DFT results

With r2SCAN, we obtain for hexagonal InY2 in No. 194 a percentage change in lattice constant a for a volume change of 1% of 0.30 and an axial strain εc (%) at a volume strain of 1% of 0.39.

With r2SCAN, we obtain for SiGe (110) with a scandium monosilicide overlayer an interface energy of 0.98 J m-2.